DFT results

potassium palladium nickel hydride (K2PdNiH6) in P-3m1 | DFT-HSE06 | volume of the unit cell (Z = 1): 139.1 Å³
Ba2ScPaO6 in C2/m | DFT (LDA) | unit cell volume (20 atoms): 297.2 Å³ | volume per atom: 14.86 Å³
LuZn4 intermetallic in I4/mmm | DFT-r2SCAN | cell volume V (10 atoms): 170.5 Å³
CrCu3 intermetallic in Fm-3m | vdW-DF-cx (remark: not the ground state) | cell volume (16 atoms): 194.0 Å³
LiCu intermetallic in P4/mmm | PET-OMAD-S (machine-learned potential) | cell volume V: 24.66 Å³ | number of formula units Z: 1 | volume per atom: 12.33 Å³
HgZn2STe2 in P3m1 | DFT-PBE | cell volume (Z = 1): 171.4 Å³
HfZnAl4 intermetallic in Cmmm | DFT-r2SCAN | conventional cell volume (Z = 2): 197.2 Å³ | volume per atom: 16.43 Å³
Cu3CdZn2S6 in P3m1 | DFT-PBEsol | cell volume (12 atoms): 225.3 Å³
Mg7Ni5O9(OH)3F3 in P3m1 | r²SCAN+U | unit-cell volume (30 atoms): 285.9 Å³
platinum actinium iodide (PtAc6I10) in P-1 | r²SCAN+rVV10 | unit cell volume: 774.5 Å³ | number of atoms in the cell: 17
Mg2SSe8TeZn8 in C2 | DFT-PBEsol (remark: doubtful: it relaxed to a cell whose proportions differ from the given one's by over 8%) | unit-cell volume (40 atoms): 929.8 Å³
AlB5N6 in Amm2 | PET-MAD-S 1.6+D3(BJ) (machine-learned potential) | cell volume (24 atoms): 247.9 Å³